Computed values

- lead actinium silver sulfide (PbAcAgS3) (P2_1/m): r2SCAN+rVV10 average Ag Bader charge 0.29 e, average Pb Bader charge 1.07 e, average Ac Bader charge 2.06 e, average S Bader charge -1.14 e
- C10H4Cl8N2Zn (P4_2nm): r2SCAN+rVV10 average Zn Bader charge 1.19 e, average C Bader charge 0.33 e, average N Bader charge -1.36 e, average H Bader charge 0.14 e, average Cl Bader charge -0.29 e
- yttrium telluride (Y2Te5) (Cmcm): r2SCAN+rVV10 average Y Bader charge 1.82 e, average Te Bader charge -0.73 e
- C24H18Cl2N4O2 (P-1): r2SCAN+rVV10 average C Bader charge 0.18 e, average H Bader charge 0.27 e, average O Bader charge -1.24 e, average N Bader charge -1.31 e, average Cl Bader charge -0.77 e
- Sc3CuGa2 (P4/mmm): r2SCAN average Sc Bader charge 1.43 e, average Cu Bader charge -1.46 e, average Ga Bader charge -1.42 e
- praseodymium rhenium oxide (Pr2ReO5) (I4/m): r2SCAN average Pr Bader charge 2.27 e, average Re Bader charge 1.94 e, average O Bader charge -1.30 e
- RbLiPbF6 (P-31c): r2SCAN average Rb Bader charge 0.94 e, average Li Bader charge 0.92 e, average Pb Bader charge 2.48 e, average F Bader charge -0.72 e
- barium rhodium zinc germanide (Ba2RhZn3Ge4) (P-4m2): r2SCAN average Ba Bader charge 1.23 e, average Rh Bader charge -0.64 e, average Zn Bader charge 0.06 e, average Ge Bader charge -0.51 e
- C14H24Cu2O22 (P-1): r2SCAN+rVV10 average Cu Bader charge 1.29 e, average H Bader charge 0.55 e, average C Bader charge 0.80 e, average O Bader charge -1.22 e
- NaBi3O2(AsO4)2 (P1): r2SCAN average Na Bader charge 0.90 e, average Bi Bader charge 2.02 e, average As Bader charge 2.79 e, average O Bader charge -1.25 e
- Ag2Al2SnS6 (C2/m): r2SCAN average Ag Bader charge 0.41 e, average Al Bader charge 2.36 e, average Sn Bader charge 1.73 e, average S Bader charge -1.21 e
- La4GeSb2Se (P2/m): r2SCAN+rVV10 average La Bader charge 1.58 e, average Ge Bader charge -1.78 e, average Sb Bader charge -1.58 e, average Se Bader charge -1.39 e